DFT results

Within DFT-LDA, BaMgAu (P-6m2, #187) is found to have a unit cell volume of 85.78 Å³ and a number of atoms in the cell of 3.
Within rVV10, GeSb2S4 (R3m, #160) is found to have a conventional cell volume (hexagonal axes, Z = 3) of 509.7 Å³.
Within MACE-MPA-0+D3(BJ) (machine-learned potential), Sr2LaRuO6 (P-1, #2) is found to have a conventional cell volume of 147.9 Å³ and a number of formula units Z of 1.
Within r2SCAN meta-GGA, TiMoS (P4/nmm, #129) is found to have a conventional cell volume (Z = 2) of 98.88 Å³.